Computed values

DD-RSH-CAM gives hydrogen in an interstitial position in Ga2Na8O7 in No. 14 a transition level above valence band (+1/-1) of 5.12 eV and a transition level below conduction band (+1/-1) of 1.19 eV.
r²SCAN predicts that Ni7O8 in No. 225 has a net moment of 0.0 μB per atom.
r2SCAN+rVV10 predicts that SrMg2As2 in P-3m1 has a nearest neighbours (Mg–As) of 2.67 Å and a nearest neighbours (Sr–As) of 3.19 Å.
r²SCAN gives Ruddlesden-Popper Al2La2O7Sr an energy given off on taking up solid Ni of 0.00 eV per Ni atom and a mass that the first step takes up as Ni of 0.0 %.